{"compound": "CuGeSiP₃", "space_group": "No. 8", "method": "DFT (r2SCAN)", "unit cell volume [Å³]": 221.6, "number of formula units Z": 2}
{"compound": "NdNiP", "space_group": "P63/mmc", "method": "DFT-PBE", "unit cell volume [Å³]": 220.2, "number of atoms in the cell": 12}
{"compound": "NbAg₃S₄", "space_group": "No. 121", "method": "vdW-DF-cx", "unit cell volume [Å³]": 334.4, "number of formula units Z": 2}
{"compound": "Pb₂TeS", "space_group": "No. 115", "method": "DFT-PBE", "unit cell volume [Å³]": 170.8, "number of formula units Z": 1}
{"compound": "Sc₄As₂SbSe", "space_group": "No. 10", "method": "DFT (r2SCAN)", "unit cell volume [Å³]": 174.3, "number of formula units Z": 1}
{"compound": "VIn₂CsCl₆", "space_group": "No. 14", "method": "r²SCAN+U+rVV10", "unit cell volume (Z = 2) [Å³]": 573.4}
{"compound": "Ga₃InSe₃S", "space_group": "No. 156", "method": "PET-MAD-S 1.6+D3(BJ) (machine-learned potential)", "unit cell volume [Å³]": 197.5, "number of formula units Z": 1}
{"compound": "GaMgTlCl₆", "space_group": "No. 149", "method": "hybrid DFT (HSE06)", "unit cell volume (9 atoms) [Å³]": 255.4}
{"compound": "CoPd2Zn", "space_group": "P4mm", "method": "DFT-PBEsol", "unit cell volume [Å³]": 52.65, "number of formula units Z": 1}
{"compound": "ordered Hf₀.₅Ti₀.₅C", "space_group": "No. 141", "method": "PET-OMAD-S (machine-learned potential)", "unit cell volume (16 atoms) [Å³]": 178.3}
{"compound": "AlPtCoNb", "space_group": "No. 22", "method": "MACE-MPA-0 (machine-learned potential)", "unit cell volume (Z = 4) [Å³]": 232.4}
{"compound": "Pt₂TiSe₅Te", "space_group": "No. 8", "method": "r²SCAN+D3(BJ)", "unit cell volume [Å³]": 418.3, "number of formula units Z": 2}
{"compound": "Ga₂Cs₂As₂O", "space_group": "No. 12", "method": "WC", "unit cell volume [Å³]": 363.0, "number of atoms in the cell": 14}
{"compound": "zinc-blende HgSe", "space_group": "F-43m", "method": "DFT (r2SCAN)", "unit cell volume [Å³]": 237.5, "number of atoms in the cell": 8}
{"compound": "CrLuO₃", "space_group": "No. 62", "method": "PET-OMat-S (machine-learned potential)", "remark": "not the ground state", "unit cell volume [Å³]": 219.1, "number of formula units Z": 4}
{"compound": "Cd4HgS4Te", "space_group": "Cm", "method": "Stillinger-Weber (force field)", "unit cell volume (20 atoms) [Å³]": 529.1}
{"compound": "In₂AlCo₆Hf₃", "space_group": "No. 71", "method": "DFT-PBEsol", "unit cell volume [Å³]": 339.5, "number of atoms in the cell": 24}
{"compound": "TaWC₂", "space_group": "No. 25", "method": "PET-MAD-S 1.6 (machine-learned potential)", "unit cell volume (Z = 1) [Å³]": 44.09, "volume per atom [Å³]": 11.02}
{"compound": "Sn₃NiLu₂", "space_group": "No. 194", "method": "DFT-PBE", "unit cell volume [Å³]": 549.6, "number of atoms in the cell": 24}
{"compound": "CdHgBeS₃", "space_group": "No. 44", "method": "SevenNet-0 (machine-learned potential)", "unit cell volume (Z = 2) [Å³]": 263.4, "volume per atom [Å³]": 21.95}
{"compound": "Co₂Cs₂O₅", "space_group": "No. 66", "method": "r²SCAN+rVV10", "unit cell volume [Å³]": 693.7, "number of atoms in the cell": 36}
{"compound": "Al₉Mg₂La", "space_group": "No. 166", "method": "DFT (r2SCAN)", "unit cell volume (hexagonal axes, Z = 3) [Å³]": 690.5}
{"compound": "MoNb2AlC3", "space_group": "R3m", "method": "DFT (r2SCAN)", "unit cell volume (hexagonal axes, Z = 3) [Å³]": 245.3}
{"compound": "ScCoSn", "space_group": "F-43m", "method": "DFT (r2SCAN)", "unit cell volume [Å³]": 240.8, "number of formula units Z": 4}